Computed values

Task: estimate the a dielectric-dependent hybrid+SOC result for the LaScO3–YLuO3 heterointerface on a (001) LaScO3 substrate.
Answer: VBO (LaScO3 − YLuO3) -0.358 eV, theoretical band gap of LaScO3 6.168 eV and theoretical band gap of YLuO3 6.366 eV

Task: estimate the a dielectric-dependent hybrid+SOC result for the KTaO3–Bi0.5La0.5GaO3 heterointerface on a (001) SrTiO3 substrate.
Answer: VBO (KTaO3 − Bi0.5La0.5GaO3) -0.781 eV, theoretical band gap of KTaO3 3.854 eV and theoretical band gap of Bi0.5La0.5GaO3 4.110 eV

Task: estimate the HSE06+SOC result for Si0.09375Ge0.90625/Hg0.125Mg0.875S on GaAs(110).
Answer: VBO (Si0.09375Ge0.90625 − Hg0.125Mg0.875S) 2.63 eV, theoretical band gap of Si0.09375Ge0.90625 0.745 eV and theoretical band gap of Hg0.125Mg0.875S 3.42 eV

Task: estimate the a dielectric-dependent hybrid+SOC result for the LaSc0.75Al0.25O3–Ag0.5K0.5NbO3 heterointerface on a (001) LaSc0.75Al0.25O3 substrate.
Answer: VBO (LaSc0.75Al0.25O3 − Ag0.5K0.5NbO3) -0.399 eV, theoretical band gap of LaSc0.75Al0.25O3 6.285 eV and theoretical band gap of Ag0.5K0.5NbO3 2.712 eV